First-principles data

At the r2SCAN+D4 level, monoclinic As1 Br2 Cl5 (P21, no. 4) shows a unit cell volume (16 atoms) of 530.4 Å³.